When Cu7Si2 (space group P-3m1) is calculated with r2SCAN meta-GGA, the volume of the unit cell is 105.1 Å³, the number of formula units Z is 1 and the volume per atom is 11.67 Å³.

We ran r2SCAN meta-GGA on Ca2InPd2Sn3 (space group Cm) and found that its volume of the unit cell is 368.6 Å³ and its number of atoms in the cell is 16.

We ran r2SCAN meta-GGA on AlCdGaTe4 (space group I-4) and found that its volume of the unit cell (Z = 2) is 462.0 Å³ and its volume per atom is 33.00 Å³.

We ran PET-OMAD-S (machine-learned potential) on AsGa4N2P (space group I-42m) and found that its volume of the unit cell (Z = 2) is 253.8 Å³.